Calculated properties

| Crystal | Symmetry | Functional | Result |
|---|---|---|---|
| NaLiIn2Te4 | #82 | GGA-PBEsol | unit cell volume 563.8 Å³; number of formula units Z 2 |
| moschelite (mercury(I) iodide) | #139 | rev-vdW-DF2 | unit cell volume 283.5 Å³; number of atoms in the cell 8 |
| LaNiSb | P63/mmc | GGA-PBEsol | cell volume (6 atoms) 137.6 Å³ |
| CuAl | #221 | GGA-PBEsol | unit cell volume 25.82 Å³; number of atoms in the cell 2 |
| SiGe | #194 | r²SCAN | cell volume V 71.15 Å³; number of formula units Z 2 |
| Y5Si2Bi | #140 | r²SCAN | volume of the unit cell 843.8 Å³; number of atoms in the cell 32 |
| Sr4Zn3GaH4 | #25 | r²SCAN | unit cell volume (Z = 1) 261.5 Å³ |
| Ru5Co | #65 | SevenNet-0 (machine-learned potential) | unit cell volume (Z = 2) 163.0 Å³; volume per atom 13.58 Å³ |
| Th2GeAs | R-3m | r²SCAN | conventional cell volume (hexagonal axes) 333.7 Å³; number of formula units Z 3; volume per atom 27.81 Å³ |
| SrCd2O3 | #164 | r²SCAN | volume of the unit cell 85.26 Å³; number of formula units Z 1 |
| Na3CuCdMo3O12 | #206 | r²SCAN | unit-cell volume (Z = 8) 2170 Å³ |
| Hf2AlNbN4 | I-4m2 | SevenNet-l3i5 (machine-learned potential) | unit cell volume (Z = 2) 175.7 Å³ |
| BaLaFe2O6 | #225 | LDA | unit-cell volume (40 atoms) 439.2 Å³ |
| AlTiTaO6 | #102 | GGA-PBEsol | volume of the unit cell 185.7 Å³; number of atoms in the cell 18 |
| Na2PdP2 | #63 | r2SCAN+rVV10 | unit cell volume 416.8 Å³; number of atoms in the cell 20; volume per atom 20.84 Å³ |
| Pt2In2Sn | #164 | r²SCAN | unit-cell volume 102.4 Å³; number of atoms in the cell 5 |
| HfPt2NiSi4 | #6 | r²SCAN | unit-cell volume (Z = 1) 123.0 Å³ |
| Rb3Ti3O(PO4)3(P2O7) | #29 | r2SCAN+D3 | unit cell volume 1700 Å³; number of atoms in the cell 124 |
| Rb3Er(PO4)2 | #164 | r²SCAN | unit cell volume (Z = 1) 224.7 Å³; volume per atom 16.05 Å³ |
| GaAl5As4Sb2 | #156 | revTPSS | unit cell volume (Z = 1) 300.6 Å³ |
| Pb4HgSe5 | C2/m | MACE-MPA-0 (machine-learned potential) | cell volume (Z = 2) 582.5 Å³ |
| C22H12Se4 | #2 | PET-OMat-S+D3(BJ) (machine-learned potential) | volume of the unit cell (Z = 2) 859.2 Å³ |
| Rb2Zn3O4 | #15 | r2SCAN+rVV10 | cell volume V 545.4 Å³; number of atoms in the cell 36 |
| Ti2HfMoSi4 | #25 | r²SCAN | cell volume V 123.9 Å³; number of atoms in the cell 8 |